DFT results

La₂Ir₄GeSi₃ (space group P4̄m2) (-3.6% biaxial strain in the (001) plane) was studied in LAK, where its N(E) within ~0.2 eV of EF equals 0.538 states/eV per atom.
Within r²SCAN, Mo₂AuC (space group P6₃/mmc) (on the lattice of Nb2AuC) is found to have a N(E) within ~0.2 eV of EF of 0.670 states/eV per atom.
Within HISS, Mg4LaAl3 (space group P4/mmm) is found to have a N(E) within ~0.2 eV of EF of 0.322 states/eV per atom.
Within r²SCAN, FeCd₂Al₃Ga₃ (space group P6̄2m) is found to have a N(E) within ~0.2 eV of EF of 0.482 states/eV per atom, a spin polarization P close to the Fermi level of -41.10 % and a largest atomic spin magnetic moment of 1.500 Bohr magnetons.